compound  symmetry  method  magnetic moment per atom [μB/atom]
Li2GeMoO6  R3  r2SCAN  0.0